Q: What does r2SCAN+rVV10 give for SbH2AsO6 [P1]?
A: The cell volume is 102.2 Å³, the number of atoms in the cell is 10 and the volume per atom is 10.22 Å³.

Task: estimate the PBEsol result for BaSrTi₂O₆ (BST50) [Fm3̄m, cubic].
Answer: cell volume 488.5 Å³, number of atoms in the cell 40 and volume per atom 12.21 Å³

Q: What does r2SCAN give for the cobalt tungsten nitride Co₃WN₅ [P3m1, trigonal]?
A: The cell volume is 272.4 Å³, the number of formula units Z is 3 and the volume per atom is 10.09 Å³.

Task: estimate the PBEsol result for TaV3CN [Cm].
Answer: cell volume (12 atoms) 135.2 Å³ and volume per atom 11.26 Å³

Task: estimate the PBEsol result for SnCO₄ [P2₁, monoclinic].
Answer: cell volume 136.6 Å³, number of formula units Z 2 and volume per atom 11.38 Å³

Task: estimate the PBE result for the magnesium copper zinc oxide MgCu₂ZnO₄ [Pmmm, orthorhombic].
Answer: cell volume 77.79 Å³ and number of formula units Z 1

Q: What does r2SCAN give for the lithium ruthenium oxide Li₃RuO₄ [P2/c, monoclinic]?
A: The cell volume (Z = 2) is 141.9 Å³.

Q: What does r2SCAN give for intermetallic MnFe₅Ni₆ [Cmmm, orthorhombic]?
A: The cell volume is 272.2 Å³ and the number of atoms in the cell is 24.

Task: estimate the r2SCAN+rVV10 result for MgSiSe₃ [C2/m, monoclinic].
Answer: cell volume 496.8 Å³ and number of formula units Z 4

Q: What does N12 give for rock-salt strontium oxide?
A: The cell volume is 134.7 Å³ and the number of formula units Z is 4.

Q: What does HSE06 give for Fe₄SbAs [Imma, orthorhombic] (remark: doubtful)?
A: The cell volume (24 atoms) is 378.6 Å³ and the volume per atom is 15.77 Å³.

Q: What does r2SCAN0 give for Mg₁₅MnSi₈O₃₂ [R3̄m, rhombohedral]?
A: The cell volume (hexagonal axes, Z = 3) is 1556 Å³.